Computed values

At the r2SCAN level, cubic Ba₁₂Pd₆Au in Im3̄ shows a hull distance of 65 meV atom⁻¹, a cohesive energy per atom of 3.20 eV/atom, a density of states at the Fermi level of 0.48 per eV per atom, an unrenormalized Sommerfeld coefficient γ0 of 21.5 mJ/(mol K²), a density of 5.53 g/cm^3 and a formation energy E_f calculated with spin–orbit coupling (SOC) of -0.433 eV/atom.
At the r2SCAN+U level, double perovskite Sr₂CuOsO₆ shows a hull distance of 12 meV atom⁻¹, a density of states at the Fermi level of 0.42 per eV per atom, an unrenormalized Sommerfeld coefficient γ0 of 9.9 mJ/(mol K²), a density of 7.09 g/cm^3 and a formation energy E_f calculated with spin–orbit coupling (SOC) of -2.053 eV/atom.
According to r2SCAN, tetragonal BiMgPtO₆ in P4₂nm has a hull distance of 77 meV atom⁻¹, a cohesive energy per atom of 4.18 eV/atom, a density of states at the Fermi level of 0.20 per eV per atom, an unrenormalized Sommerfeld coefficient γ0 of 4.14 mJ/(mol K²), a density of 8.22 g/cm^3 and a formation energy E_f calculated with spin–orbit coupling (SOC) of -1.176 eV/atom.
At the r2SCAN level, NiMn2Se4 in Fd-3m shows a hull distance of 15 meV atom⁻¹, a cohesive energy per atom of 3.69 eV/atom, a density of states at the Fermi level of 0.48 per eV per atom, an unrenormalized Sommerfeld coefficient γ0 of 7.91 mJ/(mol K²) and a density of 5.74 g/cm^3.
According to r2SCAN, monoclinic Y₂Pd₂Cu₃ in C2/m has a hull distance of 52 meV atom⁻¹, a cohesive energy per atom of 4.52 eV/atom, a density of states at the Fermi level of 0.49 per eV per atom, an unrenormalized Sommerfeld coefficient γ0 of 8.12 mJ/(mol K²) and a density of 7.88 g/cm^3.
At the r2SCAN level, tetragonal Ba₃IrO₇ in P4/mbm shows a hull distance of 112 meV atom⁻¹, a cohesive energy per atom of 4.97 eV/atom, a density of states at the Fermi level of 0.38 per eV per atom, an unrenormalized Sommerfeld coefficient γ0 of 9.8 mJ/(mol K²), a density of 6.85 g/cm^3 and a formation energy E_f calculated with spin–orbit coupling (SOC) of -1.968 eV/atom.
According to r2SCAN, τ-boride Hf₃Ni₂₀B₆ has a hull distance of 0.0 meV atom⁻¹, a cohesive energy per atom of 5.59 eV/atom, a density of states at the Fermi level of 0.65 per eV per atom, an unrenormalized Sommerfeld coefficient γ0 of 44.1 mJ/(mol K²), a density of 9.97 g/cm^3 and a formation energy E_f calculated with spin–orbit coupling (SOC) of -0.446 eV/atom.
According to r2SCAN, tetragonal MgZr₂Al in P4/mmm has a hull distance of 66 meV atom⁻¹, a cohesive energy per atom of 4.41 eV/atom, a density of states at the Fermi level of 0.62 per eV per atom, an unrenormalized Sommerfeld coefficient γ0 of 5.88 mJ/(mol K²) and a density of 4.65 g/cm^3.
According to r2SCAN, Hf2RuIr in Cmcm has a hull distance of 51 meV atom⁻¹, a cohesive energy per atom of 7.44 eV/atom, a density of states at the Fermi level of 0.47 per eV per atom, an unrenormalized Sommerfeld coefficient γ0 of 4.44 mJ/(mol K²), a density of 15.45 g/cm^3 and a formation energy E_f calculated with spin–orbit coupling (SOC) of -0.911 eV/atom.
At the r2SCAN level, orthorhombic TaCoB₂ in Pnma shows a hull distance of 18 meV atom⁻¹, a cohesive energy per atom of 6.88 eV/atom, a density of states at the Fermi level of 0.33 per eV per atom, an unrenormalized Sommerfeld coefficient γ0 of 3.08 mJ/(mol K²), a density of 11.56 g/cm^3 and a formation energy E_f calculated with spin–orbit coupling (SOC) of -0.610 eV/atom.
According to r2SCAN, tetragonal Ce₃Ta₂N₆ in I4/mmm has a hull distance of 0.0 meV atom⁻¹, a cohesive energy per atom of 6.77 eV/atom, a density of states at the Fermi level of 0.49 per eV per atom, an unrenormalized Sommerfeld coefficient γ0 of 12.9 mJ/(mol K²), a density of 8.93 g/cm^3 and a formation energy E_f calculated with spin–orbit coupling (SOC) of -1.622 eV/atom.
According to r2SCAN, ZrFe4Sn in F-43m has a hull distance of 65 meV atom⁻¹, a cohesive energy per atom of 4.74 eV/atom, a density of states at the Fermi level of 0.98 per eV per atom, an unrenormalized Sommerfeld coefficient γ0 of 13.92 mJ/(mol K²), a density of 8.00 g/cm^3 and a formation energy E_f calculated with spin–orbit coupling (SOC) of -0.133 eV/atom.
At the r2SCAN level, orthorhombic AgZn₂Ga₃ in Fddd shows a hull distance of 99 meV atom⁻¹, a cohesive energy per atom of 2.31 eV/atom, a density of states at the Fermi level of 0.27 per eV per atom, an unrenormalized Sommerfeld coefficient γ0 of 3.78 mJ/(mol K²) and a density of 7.38 g/cm^3.
According to r2SCAN, half-Heusler HfRuSb has a hull distance of 58 meV atom⁻¹, a cohesive energy per atom of 5.67 eV/atom, a density of states at the Fermi level of 1.12 per eV per atom, an unrenormalized Sommerfeld coefficient γ0 of 7.95 mJ/(mol K²), a density of 10.75 g/cm^3 and a formation energy E_f calculated with spin–orbit coupling (SOC) of -0.600 eV/atom.
According to r2SCAN, hexagonal Sc₃RhAl₃Ge₂ in P6̄2m has a hull distance of 0.0 meV atom⁻¹, a cohesive energy per atom of 4.93 eV/atom, a density of states at the Fermi level of 0.30 per eV per atom, an unrenormalized Sommerfeld coefficient γ0 of 6.30 mJ/(mol K²) and a density of 4.94 g/cm^3.
According to r2SCAN, orthorhombic Ta₂Rh₅Pt in Pbam has a hull distance of 0.0 meV atom⁻¹, a cohesive energy per atom of 6.79 eV/atom, a density of states at the Fermi level of 0.55 per eV per atom, an unrenormalized Sommerfeld coefficient γ0 of 10.32 mJ/(mol K²), a density of 15.24 g/cm^3 and a formation energy E_f calculated with spin–orbit coupling (SOC) of -0.692 eV/atom.